With r²SCAN+rVV10, we obtain for a two-dimensional structure of PbO (P4/nmm) (layer number N = 1) a cleavage energy of 0.36 J/m2.

With PBEsol, we obtain for TaRuRhAl (P4mm) a density of states within about 0.2 eV of the Fermi level of 0.586 states/eV per atom, a mean Fermi velocity of 4.422 10⁵ m/s, a shear modulus (Hill average) of 95.14 GPa, a Young's modulus (Hill average) of 251.5 GPa, an elastic constant C11 of 354.7 GPa and an elastic constant C12 of 151.6 GPa.

With LDA, we obtain for Pd2GaSb (P-6m2) a density of 9.41 g/cm³ and a states at Fermi level of 0.45 per eV per atom.

With r2SCAN, we obtain for Mo2SbP (P-6m2) a volume of 16.8 Å³/atom.